{"compound": "MgAl2O4 (100) grown on Pb2ZrTiO6 (110) [perovskite (100)]", "method": "r²SCAN+rVV10 with HSE06 band edges", "VBM of MgAl2O4 relative to Pb2ZrTiO6 [eV]": -2.55}
{"compound": "Cs2ZrCl6 (110) grown on AlInAs2 (100) [zincblende (110)]", "method": "r²SCAN+rVV10 with HSE06 band edges", "VBM of Cs2ZrCl6 relative to AlInAs2 [eV]": -3.71, "CBM of Cs2ZrCl6 relative to AlInAs2 [eV]": -0.19}
{"compound": "CdGeAs2 (110) grown on AlInP2 (112) [zincblende (110)]", "method": "r²SCAN+rVV10", "remark": "not checked against measurements", "VBM of CdGeAs2 relative to AlInP2 [eV]": 0.61, "CBM of CdGeAs2 relative to AlInP2 [eV]": -1.07}
{"compound": "Er2O2Se (0001) grown on MgPdF6 (0001)", "method": "r²SCAN+rVV10 with HSE06 band edges", "remark": "4f levels left out", "VBM of Er2O2Se relative to MgPdF6 [eV]": 1.85, "CBM of Er2O2Se relative to MgPdF6 [eV]": 0.59}
{"compound": "Zr3GeO8 (001) grown on HfO2 (001) [Pbca]", "method": "r²SCAN+rVV10 with HSE06 band edges", "VBM of Zr3GeO8 relative to HfO2 [eV]": -0.0557, "CBM of Zr3GeO8 relative to HfO2 [eV]": -0.350}
{"compound": "Pnma MoO3(100) on P21/m HfS3(001)", "method": "r²SCAN+rVV10 with HSE06 band edges", "VBM of MoO3 relative to HfS3 [eV]": -2.52, "CBM of MoO3 relative to HfS3 [eV]": -1.26}
{"compound": "P-3m1 HfS2(0001) on Fm-3m PbSe(100)", "method": "r²SCAN+rVV10 with HSE06 band edges", "VBM of HfS2 relative to PbSe [eV]": -1.69}
{"compound": "Sr3V2O8 (0001) grown on 4H SiC (11-20)", "method": "r²SCAN+rVV10 with HSE06 band edges", "VBM of Sr3V2O8 relative to SiC [eV]": -3.09, "CBM of Sr3V2O8 relative to SiC [eV]": -0.996}
{"compound": "Sr3Sn2O7 (100) grown on rhombohedral BaTiO3 (11-20)", "method": "r²SCAN+rVV10 with HSE06 band edges", "VBM of Sr3Sn2O7 relative to BaTiO3 [eV]": 0.91, "CBM of Sr3Sn2O7 relative to BaTiO3 [eV]": 1.38}
{"compound": "KCl (110) grown on Ga2AsP (112) [zincblende (110)]", "method": "r²SCAN+rVV10 with HSE06 band edges", "VBM of KCl relative to Ga2AsP [eV]": -2.97, "CBM of KCl relative to Ga2AsP [eV]": 1.87}
{"compound": "SrCO3 (101) grown on rhombohedral Ga2O3 (01-12), coincidence cell 2", "method": "r²SCAN+rVV10 with HSE06 band edges", "VBM of SrCO3 relative to Ga2O3 [eV]": -0.272, "CBM of SrCO3 relative to Ga2O3 [eV]": 1.50}
{"compound": "InSe (0001) [P-6m2] grown on LaOCl (001)", "method": "r²SCAN+rVV10 with HSE06 band edges", "VBM of InSe relative to LaOCl [eV]": 2.34, "CBM of InSe relative to LaOCl [eV]": -2.16}
{"compound": "PbS (100) grown on SrHfO3 (101), coincidence cell 2", "method": "r²SCAN+rVV10 with HSE06 band edges", "VBM of PbS relative to SrHfO3 [eV]": 2.85, "CBM of PbS relative to SrHfO3 [eV]": -2.45}
{"compound": "Immm LiC(101) on C2/m Sc2Si2O7(110)", "method": "r²SCAN+rVV10 with HSE06 band edges", "VBM of LiC relative to Sc2Si2O7 [eV]": 1.36, "CBM of LiC relative to Sc2Si2O7 [eV]": -0.39}
{"compound": "F-43m InP(110) on F-43m GaSb(110)", "method": "r²SCAN+rVV10 with dielectric-dependent hybrid r²SCAN band edges", "VBM of InP relative to GaSb [eV]": -1.10}
{"compound": "Fm-3m Li2Se(111) on Fd-3m Si(111)", "method": "r²SCAN+rVV10 with HSE06 band edges", "VBM of Li2Se relative to Si [eV]": -2.08, "CBM of Li2Se relative to Si [eV]": 0.478}
{"compound": "Fm-3m KCl(100) on R-3m RbSmSe2(0001)", "method": "r²SCAN+rVV10 with HSE06 band edges", "remark": "4f levels left out", "VBM of KCl relative to RbSmSe2 [eV]": -4.04, "CBM of KCl relative to RbSmSe2 [eV]": 0.0411}
{"compound": "CaCN2 (11-20) grown on InOF (111)", "method": "r²SCAN+rVV10 with HSE06 band edges", "VBM of CaCN2 relative to InOF [eV]": 2.81, "CBM of CaCN2 relative to InOF [eV]": 4.52}
{"compound": "LiCoO2 (10-14) grown on Cu3TaSe4 (100)", "method": "r²SCAN+rVV10 with HSE06 band edges", "VBM of LiCoO2 relative to Cu3TaSe4 [eV]": -0.954, "CBM of LiCoO2 relative to Cu3TaSe4 [eV]": 0.904}
{"compound": "GaP (100) grown on ZnGeP2 (100), coincidence cell 3", "method": "HSE06", "remark": "not checked against measurements", "VBM of GaP relative to ZnGeP2 [eV]": -0.10, "CBM of GaP relative to ZnGeP2 [eV]": 0.25}
{"compound": "InGaAs2 (100) [zincblende (110)] grown on CuInSe2 (110)", "method": "r²SCAN+rVV10", "remark": "not checked against measurements", "VBM of InGaAs2 relative to CuInSe2 [eV]": -0.05, "CBM of InGaAs2 relative to CuInSe2 [eV]": 0.17}
{"compound": "trigonal Si3N4 (10-10) grown on CeO2 (110)", "method": "r²SCAN+rVV10 with HSE06 band edges", "VBM of Si3N4 relative to CeO2 [eV]": 1.80, "CBM of Si3N4 relative to CeO2 [eV]": 4.46}